| Crystal | Space group | Theory | Remark | Result |
|---|---|---|---|---|
| Bi₄In₂CaSr₂ | C2/m | r2SCAN+rVV10 | - | C44 17.8 GPa; C55 14.3 GPa; C66 18.5 GPa; C15 3.6 GPa; C25 -1.9 GPa; C35 -2.7 GPa |
| MoZn | I4/mmm | r²SCAN | - | C11 310 GPa; C12 83.1 GPa; C13 149 GPa; C33 215 GPa; C44 110 GPa; C66 11.4 GPa |
| CaMnSe₂O₈ | I4̄m2 | r2SCAN+U and HSE06 | - | C11 133 GPa; C12 25.7 GPa; C13 62.2 GPa; C33 215 GPa; C44 39.4 GPa; C66 11.1 GPa |
| MnPdAu4 | C2/m | r²SCAN | elastically unstable | C11 205 GPa; C12 131 GPa; C13 138 GPa; C22 213 GPa; C23 62.5 GPa; C33 225 GPa |
| W₃TiP₄ | Pm | r²SCAN | - | C46 1.0 GPa |
| AlTeS₃ | P2₁/c | r2SCAN+rVV10 | - | C46 -0.5 GPa |
| MoCu₃Te₄ | P4̄3m | r2SCAN+rVV10 | - | C11 49.2 GPa; C12 21.3 GPa; C44 22.2 GPa |
| LaRbCs₂F₆ | P2₁/c | r²SCAN | - | C46 -1.5 GPa |
| Sn₂Zn₄Sr₃ | C2/m | r²SCAN | - | C11 75.4 GPa; C12 26.3 GPa; C13 20.6 GPa; C22 103 GPa; C23 21.2 GPa; C33 81.9 GPa |
| EuCsAsS₃ | P2₁/c | r2SCAN+rVV10 | - | C44 14.9 GPa; C55 10.0 GPa; C66 14.2 GPa; C15 -2.2 GPa; C25 1.3 GPa; C35 -6.0 GPa |
| C₂₂H₂₄N₂NiO₈ | P1̄ | r2SCAN+rVV10 | - | C44 9.5 GPa; C55 36.4 GPa; C66 13.2 GPa; C14 -10.6 GPa; C15 25.0 GPa; C16 -8.3 GPa |
| Ga₃La₂Si | Pmm2 | r²SCAN | - | C11 176 GPa; C12 42.3 GPa; C13 40.5 GPa; C22 119 GPa; C23 41.5 GPa; C33 180 GPa |
| NbBa₂O₄ | I4/mmm | r²SCAN | - | C11 228 GPa; C12 67.4 GPa; C13 79.7 GPa; C33 191 GPa; C44 41.6 GPa; C66 58.8 GPa |
| FeSr₂N₂ | C2/m | r²SCAN | - | C46 -3.3 GPa |
| La₆GeP₂Se₃ | C2/m | r2SCAN+rVV10 | - | C44 72.7 GPa; C55 35.2 GPa; C66 30.7 GPa; C15 20.2 GPa; C25 -10.3 GPa; C35 -7.7 GPa |
| NiP₂Se₆ | C2 | r2SCAN+rVV10 | - | C11 79.1 GPa; C12 22.7 GPa; C13 5.4 GPa; C22 80.5 GPa; C23 5.6 GPa; C33 32.6 GPa |
| YCa₅Te₆ | C2/m | r2SCAN+rVV10 | - | C11 82.1 GPa; C12 22.7 GPa; C13 31.7 GPa; C22 82.7 GPa; C23 31.9 GPa; C33 73.1 GPa |
| CaKAsO₄ | Cmcm | r²SCAN | - | C11 129 GPa; C12 33.5 GPa; C13 27.2 GPa; C22 156 GPa; C23 58.7 GPa; C33 135 GPa |
| Mo₉Ta₂ | C2/m | r²SCAN | - | C44 100 GPa; C55 108 GPa; C66 98.2 GPa; C15 -21.0 GPa; C25 -0.9 GPa; C35 19.6 GPa |
| AgPO3 | P21/c | r²SCAN | - | C11 45.0 GPa; C12 9.4 GPa; C13 26.2 GPa; C22 47.9 GPa; C23 14.5 GPa; C33 35.1 GPa |
| Zr8O3N2 | C2/m | r²SCAN | - | C11 316 GPa; C12 107 GPa; C13 120 GPa; C22 344 GPa; C23 115 GPa; C33 305 GPa |
| C₁₂H₁₂Cu₃N₈ | P1̄ | r2SCAN+rVV10 | - | C45 12.4 GPa; C46 3.7 GPa; C56 5.7 GPa |
| CrVO4 | C2/m | r2SCAN+U | - | C11 319 GPa; C12 107 GPa; C13 89.5 GPa; C22 351 GPa; C23 85.4 GPa; C33 234 GPa |
| ZnIr₅Ta₄ | P4/mmm | r²SCAN | - | C11 390 GPa; C12 198 GPa; C13 218 GPa; C33 400 GPa; C44 136 GPa; C66 72.2 GPa |